Computed values

| formula | symmetry | functional | electron effective mass [electron masses] |
|---|---|---|---|
| BaInSiH | P3m1 | r²SCAN | 0.32 |
| LiCl·H$_2$O | No. 63 | r²SCAN | 0.48 |
| Na3UO4 | I4/mmm | r²SCAN+U | 4.50 |
| Na$_3$Rh$_3$TiS$_8$ | No. 166 | r²SCAN | 0.66 |